First-principles data

WMo2Te2Se4 (P3m1) was studied in r2SCAN+rVV10, where its splitting of the top two valence bands equals 0.50 eV. Within r²SCAN, hexagonal Dy₁₂Mn₅C₁₅ (P6̄2m, hexagonal) is found to have an avg. Bader charge (Dy) of 1.68 e, an avg. Bader charge (Mn) of 0.44 e and an avg. Bader charge (C) of -1.49 e. orthorhombic Al₄ZrSiO₁₀ (Amm2, orthorhombic) was studied in r2SCAN+D3(BJ), where its E_form equals -3.24 eV per atom. protoenstatite (magnesium metasilicate) was studied in r²SCAN, where its net magnetic moment μ equals 0.00 μB per atom. Within HSE, Cs2InCrI5Cl (I4mm) (remark: not the ground state) is found to have a net magnetic moment μ of 0.30 μB per atom. tetragonal Zr₂RuRh (P4/mmm, tetragonal) was studied in r²SCAN, where its ρλ product along the least favorable axis equals 9.28 ×10⁻¹⁶ Ω m². Ba4Te3S (Pmmm) was studied in r2SCAN+rVV10, where its per-axis rms displacement of Ba atoms from equilibrium at 298 K equals 0.119 Å, its per-axis rms displacement of Te atoms from equilibrium at 298 K equals 0.110 Å and its per-axis rms displacement of S atoms from equilibrium at 298 K equals 0.128 Å. Within HSE, UCoP2 (P4/nmm) (+3% uniaxial strain along [001], other dimensions held) is found to have a density of states within about 0.2 eV of the Fermi energy of 0.385 states/eV per atom, a spin polarisation of the electronic states near the Fermi level of -11.17 % and a maximum spin magnetic moment on a single atom of 1.852 Bohr magnetons.